First-principles data

According to HSE06, ordered MgIn0.75Ga0.25 in P4/mmm (remark: doubtful: it includes the strain energy of another functional's geometry) has a heat of formation of -0.12 eV atom⁻¹.
At the r2SCAN level, C1 Cr1 Ga1 Ti1 in P63mc shows a maximum integrated spin magnetization within an atomic sphere of 1.49 μ_B and a min E(other magnetic orders) − min E(altermagnetic orders) of -10 meV per magnetic atom.
At the r²SCAN+rVV10 level, Ba1 Br8 Cd1 Pb2 in P2/m shows an electric field gradient V_zz at Cd of 3.25 ×10²¹ V/m² and an electric field gradient asymmetry η at the cadmium nucleus of 0.14.
At the r2SCAN level, Au1 Cu1 Pt2 in P4/mmm (on the lattice of Ni2AuCu) shows a lowest optical phonon frequency at Γ (imaginary shown as negative) of 151.7 cm⁻¹.
According to r2SCAN, Ag2 C1 Ti2 in R-3m (remark: doubtful) has a room-temperature resistivity of 49.3 uOhm cm.
According to HSE06 + SOC, hole carriers in Au1 In1 O2 in R-3m has a thermopower at 900 K for a doping level of 1e+18 cm⁻³ of 435 μV K⁻¹, a thermopower at 900 K for a doping level of 1e+19 cm⁻³ of 605 μV K⁻¹, a thermopower at 900 K for a doping level of 1e+20 cm⁻³ of 414 μV K⁻¹ and a thermopower at 900 K for a doping level of 1e+21 cm⁻³ of 220 μV K⁻¹.
At the r²SCAN+rVV10 level, KNa2Np3Se6 in C2/m shows an energy above hull (E_hull) of 13 meV atom⁻¹, a cohesive energy E_c of 4.59 eV atom⁻¹ and a crystal density of 6.26 g/cc.
At the r2SCAN level, Hf1 Mg3 Pt4 in Pmma shows a B_0 of 153 GPa.